| compound | space group | theory | result | observed |
|---|---|---|---|---|
| Am₂O₂(CO₃) | Cmcm | DFT-HSE06 | computed minimum direct energy gap 2.93 eV | - |
| elpasolite CLLC | - | r2SCAN+rVV10 | E_hull 14 meV/atom; cohesive energy per atom 4.06 eV atom⁻¹; density ρ 3.47 g/cm^3 | Cs2LiLaCl6 (elpasolite, Fm-3m): density 3.3 g/cm³ (single crystal, Ce-doped) |
| MgTi₂Rh₃ | P4/mmm | DFT-r2SCAN | ΔEf -0.82 eV atom⁻¹ | - |
| CuAmOS | P4/nmm | DFT-r2SCAN | average net Bader charge per Cu atom 0.44 e; average net Bader charge per Am atom 1.95 e; average net Bader charge per O atom -1.28 e; average net Bader charge per S atom -1.11 e | - |